Computed values

r2SCAN shifted to the HSE06 gap gives scandium vanadate [No. 14] a refractive index at long wavelengths of 2.67, an electronic permittivity of 7.12, a refractive index at 589 nm of 3.00, a birefringence at long wavelengths of 0.233, a birefringence at 589 nm of 0.377 and an onset of direct absorption at 1 per μm of 2.36 eV.
r2SCAN with HSE06 band edges predicts that Ti_{Zn} in tetragonal zinc orthotitanate (Wyck. 4a, frac. coords. 0 0.24 0) (remark: further charges may be stable) has a zero phonon line (hole capture at charge +1) of 3.24 eV, a relaxation energy (hole capture at charge +1) of 0.88 eV, a mean phonon energy (hole capture at charge +1) of 67 meV, a lower bound on the Huang Rhys factor (hole capture at charge +1) of 13.2, a classical barrier to nonradiative capture (hole capture at charge +1) of 1.59 eV and an emission peak if radiative (hole capture at charge +1) of 2.36 eV.
r2SCAN + SOC gives ordered Sb₂Te₁.₅Se₁.₅ [No. 8] (remark: The undoped crystal's own electrons and holes change the coefficient by 10 μV/K or more up to 10¹⁸ per cm³ at 300 K, up to 10¹⁹ at 600 K and up to 10²⁰ at 900 K, and the second set's often at heavier doping and lower temperature too. Those values hang on the gap, and on giving electrons and holes the same relaxation time. r2SCAN usually makes a gap too narrow. HSE06 gives these bands a gap of 0.06 eV) a undoped Seebeck coefficient (third, 300 K) of 72 μV/K, a undoped Seebeck coefficient (third, 600 K) of 166 μV/K and a undoped Seebeck coefficient (third, 900 K) of 200 μV/K.
r2SCAN meta-GGA predicts that ZnNb₄Ta [No. 123] has a field gradient Vzz (Ta) of 1.94 ×10²¹ V/m², a field gradient's asymmetry (Ta) of 0.00, a quadrupole coupling size (Ta) of 149 MHz, a highest NQR line (Ta) of 31.8 MHz, a field gradient Vzz (Zn) of -1.17 ×10²¹ V/m² and a field gradient's asymmetry (Zn) of 0.00.
r2SCAN+rVV10 gives Au₂SrSb₂ [No. 11] a net magnetic moment of 0.0 μB/atom.
r2SCAN meta-GGA predicts that In on Si's site next to interstitial Ni in diamond cubic Si [Fd-3m] has a transition level above valence band (+1/0) of 0.06 eV and a transition level above valence band (0/-1) of 0.37 eV.
r2SCAN+rVV10 predicts that non-crystalline S₂₉Sb₁₈Se₅₃ (remark: a learned potential made the glass) has a density of 4.14 g/cm³.
r2SCAN+rVV10 predicts that non-crystalline As₁₅Ge₇Se₇₈ (remark: a learned potential made the glass) has a harmonic heat capacity (500 K) of 0.314 J/(g K) and a harmonic heat capacity (600 K) of 0.316 J/(g K).